LiBa₃Sc₂GaAs₂O₅ (I4̄m2, no. 119) / r2SCANh / net moment per formula unit 0.00 μB
Ca2NiRuO6 (C2/m) / r2SCAN+U / net moment per formula unit 4.0 μB
Gd₇ScSi₆O₂₄ (R3, no. 146) / r2SCAN (remark: the magnetic order is undecided) / net moment per formula unit 7.00 μB
Ca₂Cr₂O₅ (Pbam, no. 55) / optB88-vdW (remark: not the ground state) / net moment per formula unit 6.00 μB
CuMnSeTe (Cm, no. 8) / PBE / net moment per formula unit 0.00 μB
LaMnO₃ (Pnma, no. 62) / HSE06 / net moment per formula unit 0.00 μB
Mn₂Ta₂CSi₂ (I4/mmm, no. 139) / r2SCAN (remark: another spin order may be lower) / net moment per formula unit 3.02 μB
CaCd₅As₂Cl₆ (P3̄m1, no. 164) / r2SCAN+rVV10 / net moment per formula unit 0.00 μB
NaCuPO₄ (P2₁/c, no. 14) / r2SCAN+U / net moment per formula unit 0.00 μB
Cs5Au2Bi (Cm) / PBE / net moment per formula unit 0.00 μB
PtNO₂F₆ (Cmmm, no. 65) / SCAN / net moment per formula unit 1.0 μB
Ca₂CoCuO₄ (Cmmm, no. 65) / PBEsol (remark: another spin order may be lower) / net moment per formula unit 2.37 μB